{"compound": "Sb3Te7", "space_group": "C2", "method": "r2SCAN+rVV10", "net spin moment [μB/atom]": 0.00}